Simulation summary

formula & symmetry & method & result \\
\hline
GeAs & R-3m, rhombohedral & r2SCAN+rVV10 & Ge 4s projected DOS at the Fermi level (states/eV per Ge atom) 0.019; Ge 4p projected DOS at the Fermi level (states/eV per Ge atom) 0.014; As 4s projected DOS at the Fermi level (states/eV per As atom) 0.006; As 4p projected DOS at the Fermi level (states/eV per As atom) 0.046 \\
SnAuSc & P63mc, hexagonal & r²SCAN & Sc 3d projected DOS at the Fermi level (states/eV per Sc atom) 0.32; Au 5d projected DOS at the Fermi level (states/eV per Au atom) 0.034; Sn 5s projected DOS at the Fermi level (states/eV per Sn atom) 0.003; Sn 5p projected DOS at the Fermi level (states/eV per Sn atom) 0.062 \\
BiAg2Sc & P4/mmm, tetragonal & r²SCAN & Sc 3d projected DOS at the Fermi level (states/eV per Sc atom) 0.61; Ag 4d projected DOS at the Fermi level (states/eV per Ag atom) 0.037; Bi 6s projected DOS at the Fermi level (states/eV per Bi atom) 0.009; Bi 6p projected DOS at the Fermi level (states/eV per Bi atom) 0.12 \\
Pd6CrTa & P4/mmm, tetragonal & r²SCAN & Ta 5d projected DOS at the Fermi level (states/eV per Ta atom) 0.35; Cr 3d projected DOS at the Fermi level (states/eV per Cr atom) 1.06; Pd 4d projected DOS at the Fermi level (states/eV per Pd atom) 0.18 \\
B33 HfPt & Cmcm & r²SCAN & Hf 5d projected DOS at the Fermi level (states/eV per Hf atom) 0.48; Pt 5d projected DOS at the Fermi level (states/eV per Pt atom) 0.095 \\
HfZr2Ru3 & P4/mmm & r²SCAN & Hf 5d projected DOS at the Fermi level (states/eV per Hf atom) 0.16; Zr 4d projected DOS at the Fermi level (states/eV per Zr atom) 0.24; Ru 4d projected DOS at the Fermi level (states/eV per Ru atom) 0.15 \\
FeB-type PtNd & - & r²SCAN & Nd 5d projected DOS at the Fermi level (states/eV per Nd atom) 0.69; Pt 5d projected DOS at the Fermi level (states/eV per Pt atom) 0.11 \\
Y2FeGa8 & P4/mmm & r²SCAN & Y 4d projected DOS at the Fermi level (states/eV per Y atom) 0.35; Fe 3d projected DOS at the Fermi level (states/eV per Fe atom) 0.89; Ga 4s projected DOS at the Fermi level (states/eV per Ga atom) 0.060; Ga 4p projected DOS at the Fermi level (states/eV per Ga atom) 0.18 \\
Co2NiSi & I-4m2 & r²SCAN & Co 3d projected DOS at the Fermi level (states/eV per Co atom) 1.02; Ni 3d projected DOS at the Fermi level (states/eV per Ni atom) 0.39; Si 3p projected DOS at the Fermi level (states/eV per Si atom) 0.26 \\
SnGaIrCa & Amm2, orthorhombic & r²SCAN & Ca 3d projected DOS at the Fermi level (states/eV per Ca atom) 0.26; Ir 5d projected DOS at the Fermi level (states/eV per Ir atom) 0.40; Ga 4s projected DOS at the Fermi level (states/eV per Ga atom) 0.037; Ga 4p projected DOS at the Fermi level (states/eV per Ga atom) 0.32; Sn 5s projected DOS at the Fermi level (states/eV per Sn atom) 0.030; Sn 5p projected DOS at the Fermi level (states/eV per Sn atom) 0.37 \\
PdMgGd & P-62m, hexagonal & r²SCAN & Gd 5d projected DOS at the Fermi level (states/eV per Gd atom) 1.02; Gd 4f projected DOS at the Fermi level (states/eV per Gd atom) 0.042; Pd 4d projected DOS at the Fermi level (states/eV per Pd atom) 0.12 \\
Sr3ScV2O9 & P-3m1 & r2SCAN+U & Sr 4d projected DOS at the Fermi level (states/eV per Sr atom) 0.020; Sc 3d projected DOS at the Fermi level (states/eV per Sc atom) 0.068; V 3d projected DOS at the Fermi level (states/eV per V atom) 0.95; O 2p projected DOS at the Fermi level (states/eV per O atom) 0.059 \\
AgCuCr4Se8 & F-43m & r²SCAN & Ag 4d projected DOS at the Fermi level (states/eV per Ag atom) 0.22; Cu 3d projected DOS at the Fermi level (states/eV per Cu atom) 0.39; Cr 3d projected DOS at the Fermi level (states/eV per Cr atom) 0.23; Se 4p projected DOS at the Fermi level (states/eV per Se atom) 0.43 \\
Ca8Pd2In & C2/m & r²SCAN & Ca 3d projected DOS at the Fermi level (states/eV per Ca atom) 0.45; Pd 4d projected DOS at the Fermi level (states/eV per Pd atom) 0.056; In 5s projected DOS at the Fermi level (states/eV per In atom) 0.017; In 5p projected DOS at the Fermi level (states/eV per In atom) 0.95 \\
AlWMn2 & Fm-3m, cubic & r²SCAN & Mn 3d projected DOS at the Fermi level (states/eV per Mn atom) 0.35; W 5d projected DOS at the Fermi level (states/eV per W atom) 0.42; Al 3p projected DOS at the Fermi level (states/eV per Al atom) 0.15 \\
La2RhAu3Ga4 & P-4m2 & r²SCAN & La 5d projected DOS at the Fermi level (states/eV per La atom) 0.79; La 4f projected DOS at the Fermi level (states/eV per La atom) 0.079; Rh 4d projected DOS at the Fermi level (states/eV per Rh atom) 0.97; Au 5d projected DOS at the Fermi level (states/eV per Au atom) 0.11; Ga 4s projected DOS at the Fermi level (states/eV per Ga atom) 0.037; Ga 4p projected DOS at the Fermi level (states/eV per Ga atom) 0.45 \\